Computed values

Ag2BiSbSe4 in Imma, Bi on Ag's site, site 4a at 0 0 0 by DFT-HSE06 (remark: further charges may be stable) => (+/2+) defect level above the top of the valence band 0.66 eV, (+/2+) defect level below the bottom of the conduction band 0.00 eV, (0/+) defect level above the top of the valence band 0.66 eV, (0/+) defect level below the bottom of the conduction band 0.00 eV
B19 IrW, neutral missing tungsten atom ($\mathrm{V_{W}}$), W-rich conditions by DFT-r2SCAN => formation energy 3.34 eV
monoclinic SnTiFeO$_{6}$ in P2/m, monoclinic by r2SCAN+U+rVV10 => magnetic moment per atom 0.00 μB/atom
PbCdSn2Se3S in Cm by PET-MAD-S 1.6 (machine-learned potential) => average volume per atom 26.5 Å³ per atom
Ba2Cu3VS6 in C2/c, (100) surface, ending in Ba over 3 S, from the bulk band edges by DFT-HSE06 => VBM depth below vacuum 4.78 eV
orthorhombic disilver sulfide in Cmcm, orthorhombic by a thermal average over PBEsol's bands (fitted to HSE06's) => electron conductivity effective mass (HSE06) 0.548 mₑ
TiVTe4 in C2/m by r2SCAN+rVV10 => NN V–Te separation 2.73 angstrom, NN Ti–Te separation 2.75 angstrom
hexagonal Hf$_{6}$GeBi$_{2}$ in P$\bar{6}$, hexagonal by PET-MAD-S 1.6 (machine-learned potential) => G$_{VRH}$ 42.37 GPa, Hill Young's modulus E$_{H}$ 112.5 GPa, C$_{11}$ 152.2 GPa, C$_{12}$ 91.32 GPa, C$_{13}$ 86.37 GPa, C$_{33}$ 148.6 GPa
tetragonal Zn$_{4}$CdO$_{5}$ in I$\bar{4}$m2, tetragonal by DFT-r2SCAN => static dielectric constant κ 10.3
rhombohedral ZnHgSSe in R3m, rhombohedral, +3% isotropic strain within the (0001) plane by DFT-r2SCAN => energy relative to the unstrained structure 11.00 meV per atom, half-trace of the in-plane stress tensor (compression negative) 2.568 GPa
c-diindium trioxide, vacancy–zinc defect pair ($\mathrm{V_{In}}$–$\mathrm{Zn_{In}}$) by DFT-r2SCAN (remark: the host may rearrange around Zn_In–v_In(+1); the host may rearrange around Zn_In–v_In(0)) => (0/+) defect level above the top of the valence band 0.26 eV
trigonal Al$_{3}$Se$_{2}$S in P3m1, trigonal, with the lattice vectors of Ga$_{3}$Se$_{2}$S by HSE06+D3(BJ) (remark: doubtful: a control may not isolate what it is meant to, or may not be quite as described) => calculated band gap 1.76 eV
monoclinic RuAgF$_{5}$ in C2/c, monoclinic by DFT-r2SCAN => separation of the two highest valence bands in the VBM spin channel 0.00 eV
zinc-blende gallium monophosphide in F$\bar{4}$3m, cubic, vacancy–oxygen defect pair ($\mathrm{V_{P}}$–$\mathrm{O_{P}}$) by DFT-HSE06 (remark: the host may rearrange around O_P–v_P(+2); O_P–v_P can rearrange into a lower defect; v_P can rearrange into a lower defect) => binding energy for E$_{F}$ at the VBM (energy cost of separating the pair) -0.09 eV
Cu2BeGeTe4 in I-4 by r2SCAN+rVV10 and r2SCAN (remark: signs depend on the cell's orientation) => e14 coefficient 0.09 C m⁻², e15 coefficient -0.07 C m⁻², e31 coefficient -0.02 C m⁻², e36 coefficient 0.05 C m⁻²
monoclinic OsInCa$_{2}$O$_{6}$ in P2$_{1}$/c, monoclinic by DFT-r2SCAN => bulk elastic modulus 166 GPa